Calculated properties

When LiCo2AlO4 (Cmmm) is calculated with r²SCAN+U, the energy of formation is -2.12 eV/atom.
We ran PBEsol on LaI2 (Fm-3m) and found that its density of states within about 0.2 eV of the Fermi level is 1.810 states/eV per atom, its mean Fermi velocity is 1.567 10⁵ m/s, its Drude plasma energy (mean over directions) is 2.290 eV and its resistivity times mean free path, ρλ (mean over directions) is 14.72 10⁻¹⁶ Ω m².
When AgMo (P4/nmm) is calculated with r2SCAN, the energy of formation is 0.45 eV/atom.
We ran PBEsol on TiNbC2 (P63/mmc) and found that its density is 6.55 g/cm³ and its states at Fermi level is 0.53 per eV per atom.
When Mn4BeB4 (Immm) is calculated with r2SCAN, the density is 5.89 g/cm³, the energy above competing phases is 60 meV/atom, the cohesive energy is 4.98 eV/atom and the states at Fermi level is 0.40 per eV per atom.
We ran PBE on Li4La3Ge4 (110) (Immm) and found that its work function is 2.62 eV.
When LiCuMn3O12 (P1) is calculated with PBE, the net moment is 0.06 μB/atom.
We ran r2SCAN on ZrTiSi4 (110) (F222) (thickness t = 4.3 Å) and found that its density of states within about 0.2 eV of the Fermi level is 0.333 states/eV per atom.